Calculated properties

HfNiIrPt in Pmmm / DFT (r2SCAN) / 5d-projected local density of states at the Fermi level per eV per hafnium atom: 0.10 / 3d-projected local density of states at the Fermi level per eV per nickel atom: 0.62 / 5d-projected local density of states at the Fermi level per eV per iridium atom: 0.39 / 5d-projected local density of states at the Fermi level per eV per platinum atom: 0.24
Ba4ZnAl3 in Pmm2 / DFT (r2SCAN) / DOS at the Fermi level: 0.77 per eV per atom
Rb2Ag2PaSe4 in C2/m / r2SCAN+rVV10 / 4p orbital population per Rb atom (occupied states): 6.0 / occupied Rb 4p band center relative to the valence band maximum: -11.93 eV / 4d orbital population per Ag atom (occupied states): 9.8 / occupied Ag 4d band center relative to the valence band maximum: -4.58 eV / 6d orbital population per Pa atom (occupied states): 2.4 / 5f orbital population per Pa atom (occupied states): 1.9
Ti12AuGa3 in Pmmm / DFT (r2SCAN) / average Ti Bader charge: 0.65 e / average Au Bader charge: -2.54 e / average Ga Bader charge: -1.77 e